ordered AlSb$_{0.25}$As$_{0.75}$ (P-43m, No. 215)
functional: PET-OMat-S (machine-learned potential)
cell volume V (8 atoms): 201.2 Å³

RbLiWO$_4$ (I-4, No. 82)
functional: HSE06 hybrid DFT
cell volume V (14 atoms): 269.2 Å³
volume per atom: 19.23 Å³

Sr$_2$HfGeO$_6$ (Fm-3m, No. 225)
functional: revPBE
cell volume V: 515.7 Å³
number of formula units Z: 4

FeOF (Pmn2$_1$, No. 31)
functional: r2SCAN meta-GGA
cell volume V (Z = 2): 65.40 Å³

Bi$_2$CoAlO$_6$ (Pmm2, No. 25)
functional: rev-vdW-DF2
remark: not the ground state
cell volume V (10 atoms): 127.4 Å³

SnSb$_2$Te$_3$ (P-3m1, No. 164)
functional: r2SCAN meta-GGA
cell volume V: 187.1 Å³
number of formula units Z: 1
volume per atom: 31.18 Å³

Sr$_2$IrCuN (P4/mmm, No. 123)
functional: r2SCAN meta-GGA
cell volume V (Z = 1): 108.5 Å³

ordered Sc$_{0.5}$Al$_{0.5}$N (P3m1, No. 156)
functional: r2SCAN+rVV10
cell volume V: 49.12 Å³
number of atoms in the cell: 4

Ti$_2$WO$_6$ (P4$_2$/mnm, No. 136)
functional: r2SCAN+U
cell volume V: 195.1 Å³
number of formula units Z: 2

As1 Cu1 Ga1 Zn4 (P4/mmm, tetragonal)
functional: r2SCAN-L
cell volume V: 113.5 Å³
number of atoms in the cell: 7

Na$_{10}$EuCd$_{12}$ (I-43m, No. 217)
functional: PBE+U
cell volume V (46 atoms): 1434 Å³

GeSi8C (R3m)
functional: DFT (PBEsol)
cell volume V (hexagonal axes): 548.6 Å³
number of formula units Z: 3

Ba$_2$CuAu (P6$_3$/mmc, No. 194)
functional: r2SCAN+D4
cell volume V: 302.1 Å³
number of formula units Z: 2

ZnCd$_3$Te$_4$ (P-43m, No. 215)
functional: Stillinger-Weber (force field)
cell volume V: 260.2 Å³
number of formula units Z: 1
volume per atom: 32.52 Å³

Sr2Cu5Al5 (Amm2)
functional: r2SCAN meta-GGA
cell volume V (24 atoms): 438.2 Å³
volume per atom: 18.26 Å³

Ta2W2SSe7 (Pm)
functional: PBE+D3(BJ)
cell volume V: 243.6 Å³
number of atoms in the cell: 12

As$_2$Te$_3$ (C2/m, No. 12)
functional: RPBE+D3
cell volume V (20 atoms): 597.0 Å³

InAl$_4$P$_3$N$_2$ (R3m, No. 160)
functional: r2SCAN meta-GGA
cell volume V (hexagonal axes): 513.4 Å³
number of atoms in the cell: 30

Ag$_2$InAlS$_2$Se$_2$ (C2, No. 5)
functional: HSE06 hybrid DFT
cell volume V: 395.2 Å³
number of formula units Z: 2

CuInSSe (Cc, No. 9)
functional: r2SCAN meta-GGA
cell volume V: 365.1 Å³
number of atoms in the cell: 16
volume per atom: 22.82 Å³

HfCuNi (I4mm, No. 107)
functional: r2SCAN meta-GGA
cell volume V (6 atoms): 86.16 Å³

Y$_3$Co$_4$Ge$_4$ (I-43m, No. 217)
functional: r2SCAN meta-GGA
cell volume V: 378.2 Å³
number of formula units Z: 2
volume per atom: 17.19 Å³

olivine-type Mg$_2$SiS$_4$
functional: r2SCAN meta-GGA
cell volume V: 560.6 Å³
number of atoms in the cell: 28

Lu$_2$Se$_2$S (Fddd, No. 70)
functional: rev-vdW-DF2
cell volume V (Z = 16): 2046 Å³